Simulation summary

According to derived from Eliashberg theory (on r²SCAN's linear response, with PBEsol's spin-orbit correction), BaMg5Sn2 (Immm) has a Jd (clean limit) of 0.00 MA/cm².